At the r2SCAN with HSE06 band edges level, H at an interstitial site in Ag2MgSiSe3S in Cm, no. 8 (growth conditions most conducive to defect formation) shows a defect formation energy at mid-gap of 1.67 eV.